DFT results

Compound & Space group & Theory & Width of the photon-energy range with hyperbolic dispersion [eV] & Absorptive part ε$_2$ of the interband dielectric function averaged from 800 to 2500 nm \\
\hline
NbPd$_{14}$Au & P4/mmm & DFT-r2SCAN & 0.00 & 65 \\
La$_2$Nb$_2$O$_5$Se$_2$ & I4/mmm & DFT-r2SCAN & 0.75 & 5.3 \\
SrAu$_2$GaSn & I$\bar{4}$m2 & DFT-r2SCAN & 0.00 & 29 \\
LaNiGa$_2$ & R$\bar{3}$m & DFT-r2SCAN & 0.00 & 32 \\